[PBEsol+DMFT at 600 K] NiFeGaO4 (Imma, #74): magnetic-ion contribution to the states at the poorer edge of that gap = 0.00 %